First-principles data

formula, symmetry, functional, remark, result, experiment
Na2HgF6, #58, r2SCAN, -, ΔE_hull 20 meV per atom; cohesive energy of the solid 2.79 eV/atom; D_calc 4.20 g cm⁻³; ΔEf with SOC -1.925 eV/atom, -
Li2PtF6, P42/mnm, r2SCAN, -, ΔE_hull 0.0 meV per atom; cohesive energy of the solid 3.92 eV/atom; D_calc 5.50 g cm⁻³; ΔEf with SOC -2.366 eV/atom, "Li2PtF6 (Na2SnF6 type, P21/c): density = 5.41 g/cm³ (X-ray)"
NaTl4Cl5, #12, r²SCAN+rVV10, -, ΔE_hull 38 meV per atom; cohesive energy of the solid 3.07 eV/atom; D_calc 5.71 g cm⁻³; ΔEf with SOC -1.293 eV/atom, -
Rb2MgBr4, #11, r²SCAN+rVV10, -, ΔE_hull 23 meV per atom; cohesive energy of the solid 3.21 eV/atom; D_calc 3.44 g cm⁻³, -
SrCu3Hf4O12, #204, r2SCAN, -, ΔE_hull 52 meV per atom; cohesive energy of the solid 6.45 eV/atom; D_calc 8.42 g cm⁻³; ΔEf with SOC -2.801 eV/atom, -
Bi3GaSb2O11, Pc, r2SCAN, -, ΔE_hull 0.0 meV per atom; cohesive energy of the solid 4.28 eV/atom; D_calc 8.58 g cm⁻³; ΔEf with SOC -1.484 eV/atom, "Bi3GaSb2O11 (cubic, Pn-3): density = 8.66 g/cm³ (directly measured density)"
K4LiReO6, #12, r2SCAN, -, ΔE_hull 54 meV per atom; cohesive energy of the solid 4.33 eV/atom; D_calc 4.10 g cm⁻³; ΔEf with SOC -1.857 eV/atom, -
Rb2ThI2Cl4, I4/mmm, r²SCAN+rVV10, -, ΔE_hull 60 meV per atom; cohesive energy of the solid 3.95 eV/atom; D_calc 3.99 g cm⁻³; ΔEf with SOC -2.154 eV/atom, -
LiSnBr3, Cmc21, r²SCAN+rVV10, -, ΔE_hull 44 meV per atom; cohesive energy of the solid 3.06 eV/atom; D_calc 3.88 g cm⁻³; ΔEf with SOC -1.142 eV/atom, -
RbSbS2, #2, r²SCAN+rVV10, -, ΔE_hull 0.0 meV per atom; cohesive energy of the solid 3.32 eV/atom; D_calc 3.85 g cm⁻³; ΔEf with SOC -0.868 eV/atom, -
CaY2S4, #62, r2SCAN, -, ΔE_hull 22 meV per atom; cohesive energy of the solid 5.57 eV/atom; D_calc 3.46 g cm⁻³, "density = 3.48 g/cm³ (Yb3S4 type, low-temperature modification, X-ray)"
KTmCl4, #15, r²SCAN+rVV10, 4f levels left out, ΔE_hull 47 meV per atom; D_calc 3.07 g cm⁻³, -